Calculated properties

When orthorhombic GeS<sub>2</sub> (calculated at 300 K) is calculated with r2SCAN+rVV10, the κ<sub>lat</sub> is 0.97 W/(m·K), the isotopically pure κ<sub>ph</sub> is 0.99 W/(m·K), the lattice thermal conductivity of a polycrystal with 100 nm grains is 0.80 W/(m·K), the lattice thermal diffusivity α<sub>L</sub> is 0.68 mm²/s, the C<sub>V</sub>/V is 1.43 MJ/(m³ K) and the heat-capacity-weighted phonon–phonon linewidth in per cent of frequency is 2.2.

We ran DFT (PBEsol) on TaIr<sub>2</sub>Co [Amm2, No. 38] and found that its bulk modulus B<sub>0</sub> is 326 GPa.

We ran r2SCAN+rVV10 shifted to the HSE06 gap on PbSbS<sub>2</sub>Cl [P2<sub>1</sub>/m, No. 11] and found that its n(589 nm) nearly ⊥ bc is 2.69, its refractive index at 589 nm at 4° to the c axis is 3.15 and its refractive index n<sub>b</sub> at 589 nm is 4.72.

We ran r2SCAN+rVV10 on RuAl<sub>2</sub> (001) (Fddd)/SrMg<sub>2</sub>As<sub>2</sub> (10-11) (P-3m1) and found that its ideal work of separation is 1.17 J m⁻², its shortest interatomic distance across the interface is 2.65 angstrom and its interface dipole barrier is 2.22 eV.